Computed values

We ran r²SCAN on Hf5Co4Ru (P4/mmm, #123) and found that its hull distance is 8 meV/atom, its cohesive energy of the solid is 6.20 eV/atom, its DOS at the Fermi level is 0.38 per eV per atom, its unrenormalized Sommerfeld coefficient γ_0 is 8.9 mJ/(mol K²), its density is 12.66 g/cm³ and its ΔH_f (incl. SOC) is -0.506 eV/atom. When a (100)-cut slab of cobalt diselenide (CoSe2) (~9 Å thick, outermost Se replaced by S) is calculated with PBEsol+DMFT, the electronic specific heat coefficient is 9.198 mJ/(mol K²). When Ba3Ag4 (Immm, #71) is calculated with r2SCAN+rVV10, harmonic, at constant volume, the r2SCAN harmonic phonon heat capacity at 298 K is 172.2 J/(mol K). When Cu10Sn3 with Au substituted for 10 of the 20 Cu atoms and Zn for 3 of the 6 Sn atoms is calculated with r²SCAN (remark: it fails the test of stability), the volume change on formation from the elements is -2.88 %, the formation energy is -0.0730 eV/atom and the reaction energy for formation from competing phases is 0.046 eV/atom. When TaW3 (Fm-3m, #225) is calculated with r²SCAN, the specific heat capacity at 300 K is 0.132 J g⁻¹ K⁻¹ and the electronic heat capacity is 1.2 J/(mol K). We ran PBEsol+DMFT on Pt4Co4Ga (I4/mmm, #139) and found that its electronic specific heat coefficient is 215.19 mJ/(mol K²). When elemental gallium (Ga) (Immm, #71) is calculated with PET-MAD, harmonic, at constant volume, on a structure that the potential relaxed and DFT didn't, the lattice specific heat C_v at 298 K (harmonic phonons, ML potential) is 23.9 J/(mol K). Measurements on Ga (orthorhombic, Cmce) find a heat capacity of 25.8 J/(mol K). We ran r²SCAN on CoPd2Pt9 (P4/mmm, #123) and found that its hull distance is 1 meV/atom, its cohesive energy of the solid is 5.41 eV/atom, its DOS at the Fermi level is 1.31 per eV per atom, its unrenormalized Sommerfeld coefficient γ_0 is 37.1 mJ/(mol K²), its density is 18.77 g/cm³ and its ΔH_f (incl. SOC) is -0.068 eV/atom. We ran r²SCAN on La2Mg4CuAu (Amm2, #38) and found that its hull distance is 3 meV/atom, its cohesive energy of the solid is 3.11 eV/atom, its DOS at the Fermi level is 0.56 per eV per atom, its unrenormalized Sommerfeld coefficient γ_0 is 10.56 mJ/(mol K²), its density is 5.47 g/cm³ and its ΔH_f (incl. SOC) is -0.368 eV/atom. When NbWCo (Fddd) is calculated with r²SCAN, the hull distance is 107 meV/atom, the cohesive energy of the solid is 6.36 eV/atom, the DOS at the Fermi level is 1.05 per eV per atom, the unrenormalized Sommerfeld coefficient γ_0 is 7.44 mJ/(mol K²), the density is 12.7 g/cm³ and the ΔH_f (incl. SOC) is 0.023 eV/atom. We ran r²SCAN on CaAl2Te4 (I422, #97) and found that its softest optical mode frequency at q = 0 (negative if unstable) is 49.77 1/cm, its average linear thermal expansion coefficient at 300 K is 19.30 10⁻⁶/K, its basal-plane linear expansion coefficient α_⊥ at 300 K is 23.55 10⁻⁶/K, its linear thermal expansivity along c at 300 K is 10.81 10⁻⁶/K, its mean Gruneisen parameter ⟨γ⟩ (300 K) is 1.327 and its isobaric heat capacity at 300 K is 168.28 J/(mol K). We ran r²SCAN on Fe67Zr20Co13 metallic glass (remark: a learned potential made the glass) and found that its vibrational contribution to the entropy at 300 K is 3.80 k_B per atom and its zero-point vibrational energy (ZPVE) is 33.7 meV/atom. When LaScIr (P4/nmm, #129) is calculated with r²SCAN, the hull distance is 8 meV/atom, the cohesive energy of the solid is 5.79 eV/atom, the DOS at the Fermi level is 1.08 per eV per atom, the unrenormalized Sommerfeld coefficient γ_0 is 7.65 mJ/(mol K²), the density is 8.73 g/cm³ and the ΔH_f (incl. SOC) is -0.763 eV/atom. We ran PBEsol+DMFT on the (001) surface of CaRu4Ge6 (I-42m) (9.1 Å film) and found that its electronic specific heat coefficient is 13.82 mJ/(mol K²). We ran r2SCAN+rVV10, harmonic on Ti2PbC MAX phase and found that its upper-to-lower edge frequency ratio of the lowest phonon band gap (r2SCAN, 1 if no gap) is 1.55, its DFT-r2SCAN zero point energy is 54.0 meV/atom and its vibrational contribution to the entropy at 298 K using the r²SCAN functional is 98.4 J/(mol K). When BaPt2 (Fd-3m) is calculated with r²SCAN, the hull distance is 0.0 meV/atom, the cohesive energy of the solid is 5.33 eV/atom, the DOS at the Fermi level is 0.46 per eV per atom, the unrenormalized Sommerfeld coefficient γ_0 is 3.24 mJ/(mol K²), the density is 13.74 g/cm³ and the ΔH_f (incl. SOC) is -0.814 eV/atom. We ran r²SCAN on La4Mg3Co2 (P2/m, #10) and found that its hull distance is 55 meV/atom, its cohesive energy of the solid is 3.42 eV/atom, its DOS at the Fermi level is 0.82 per eV per atom, its unrenormalized Sommerfeld coefficient γ_0 is 17.37 mJ/(mol K²) and its density is 5.02 g/cm³. When Bi2V3S6 (P63/mcm) is calculated with r²SCAN, the hull distance is 55 meV/atom, the cohesive energy of the solid is 4.20 eV/atom, the DOS at the Fermi level is 0.11 per eV per atom, the unrenormalized Sommerfeld coefficient γ_0 is 2.9 mJ/(mol K²), the density is 5.47 g/cm³ and the ΔH_f (incl. SOC) is -0.905 eV/atom. When TiIrRhPt (Pmmm, #47) (under uniaxial strain of -3% in the [100] direction) is calculated with PBEsol+DMFT, the electronic specific heat coefficient is 4.504 mJ/(mol K²). We ran r²SCAN on SrCu2GeS4 (C2, #5) and found that its phonon entropy at 50 K is 39.2 J/(mol K), its phonon entropy at 100 K is 101.6 J/(mol K), its phonon entropy at 200 K is 200.8 J/(mol K), its phonon entropy at 298 K is 270.4 J/(mol K), its phonon entropy at 600 K is 403.2 J/(mol K) and its phonon entropy at 1000 K is 504.0 J/(mol K). When 6H-perovskite Ba3GdRu2O9 is calculated with r²SCAN, the constant-volume heat capacity at 50 K is 80 J/(mol K), the constant-volume heat capacity at 100 K is 165 J/(mol K), the constant-volume heat capacity at 200 K is 262 J/(mol K), the constant-volume heat capacity at 298 K is 309 J/(mol K), the constant-volume heat capacity at 600 K is 354 J/(mol K) and the constant-volume heat capacity at 1000 K is 366 J/(mol K). When Pd2PtAg6 (C2/m) is calculated with r²SCAN, the hull distance is 26 meV/atom, the cohesive energy of the solid is 3.51 eV/atom, the DOS at the Fermi level is 0.25 per eV per atom, the unrenormalized Sommerfeld coefficient γ_0 is 5.31 mJ/(mol K²), the density is 11.86 g/cm³ and the ΔH_f (incl. SOC) is -0.042 eV/atom. When Sr2NiZn7 (P-4m2) is calculated with r²SCAN, the hull distance is 65 meV/atom, the cohesive energy of the solid is 2.05 eV/atom, the DOS at the Fermi level is 0.53 per eV per atom, the unrenormalized Sommerfeld coefficient γ_0 is 12.5 mJ/(mol K²) and the density is 5.91 g/cm³. We ran r²SCAN on Y6CN2S3 (C2/m, #12) and found that its hull distance is 10 meV/atom, its cohesive energy of the solid is 6.17 eV/atom, its DOS at the Fermi level is 0.26 per eV per atom, its unrenormalized Sommerfeld coefficient γ_0 is 7.4 mJ/(mol K²) and its density is 5.12 g/cm³.